Calculated properties

With r2SCAN meta-GGA, we obtain for Nb4VTl (Amm2) a mean separation ⟨d⟩ between niobium and its 2 closest neighbors of 2.713 angstrom.